DFT (r2SCAN) predicts that YPd$_6$Si$_4$ [P-6m2, no. 187] has a main component V$_{zz}$ of the EFG tensor at Y of -4.77 ×10²¹ V/m² and a (V$_{xx}$ − V$_{yy}$)/V$_{zz}$ at the Y site of 0.00. MACE-MPA-0 (machine-learned potential) gives ScPt$_2$Zn$_2$ [P4/mmm, no. 123] an arithmetic mean of the Voigt and Reuss shear moduli of 30.55 GPa, a VRH-averaged elastic modulus E of 83.94 GPa, a C11 of 134.7 GPa, a C12 of 78.87 GPa, a C13 of 113.1 GPa and a C33 of 165.1 GPa. DFT (r2SCAN) gives Sc2Pt2In3Ga [Cm] a volume-normalized absorption cross section of a small nanosphere in water (400–700 nm) of 15 μm²/μm³ and a volume-normalized absorption cross section of a small nanosphere in water (700–1350 nm) of 5.1 μm²/μm³. r2SCAN+rVV10 with HSE06 band edges gives As on S's site in PtS2 [R-3m] (in the growth that favours it most) a formation energy (charge -1, Fermi level at VBM) of 2.03 eV. DFT (r2SCAN) predicts that ordered In$_{0.4}$Ga$_{0.6}$ [R-3m, no. 166] has an indium 5s occupation number per atom of 1.3, an indium 5s band centre (filled states only, Fermi level at zero) of -4.32 eV, an indium 5p occupation number per atom of 1.6, an indium 5p band centre (filled states only, Fermi level at zero) of -3.84 eV, a gallium 4s occupation number per atom of 1.2 and a gallium 4s band centre (filled states only, Fermi level at zero) of -5.42 eV. DFT (PBEsol) gives matlockite-type BaFCl (shear strain of +1.2% between the [001] and [110] directions) a lowest ω$_{opt}$(Γ) (< 0 if imaginary) of 80.24 1/cm, a direction-averaged optical dielectric constant of 3.068 and a long-wavelength refractive index n$_∞$ averaged over polarisation directions of 1.752. Experimentally, unstrained BaFCl (tetragonal, P4/nmm) has a refractive index of 1.64 (at 589 nm). DFT (PBEsol) predicts that BaZrP$_2$ [C2/m, no. 12] has a Debye characteristic temperature from elastic data of 340.7 K. DFT (r2SCAN) gives YNiPdSn [F-43m] a volume-normalized absorption cross section of a small nanosphere in water (400–700 nm) of 24 μm²/μm³ and a volume-normalized absorption cross section of a small nanosphere in water (700–1350 nm) of 6.0 μm²/μm³. r2SCAN+U predicts that HoCrO4 [I4122] has a shear modulus G of 53.5 GPa, a modulus of elasticity in tension of 143 GPa, a Poisson ratio (ν) of 0.34, a crystallographic density D$_x$ of 6.00 g/cm^3, a B of 143 GPa and a Ranganathan–Ostoja-Starzewski anisotropy index of 2.1. DFT (r2SCAN) predicts that LiTaO$_3$ [P4/mbm, no. 127] has a d$_{NN}$(Ta–O) of 1.96 angstrom and a d$_{NN}$(Li–O) of 2.38 angstrom. DFT (r2SCAN) gives TiMn$_3$Co$_4$ [Im-3m, no. 229] an average volume per atom of 12.0 Å3/atom. DFT (r2SCAN) predicts that La2PtGe3 [Fmmm] has a CIE L* of 73, an a* value of 0.00, a CIELAB yellow-blue coordinate b* of 2 and a chroma C* of 2.